First-principles data

Task: estimate the r²SCAN result for Ca2RuIn [Fm-3m].
Answer: calculated density 5.20 g/cm^3, ΔE vs. competing phases 377 meV/atom, atomisation energy per atom 3.19 eV atom⁻¹ and DOS at EF 0.68 per eV per atom

Task: estimate the HSE result for Cs2Nd2(SeO3)(TeO3)I4 [P1].
Answer: calculated density 4.81 g/cm^3 and ΔE vs. competing phases 68 meV/atom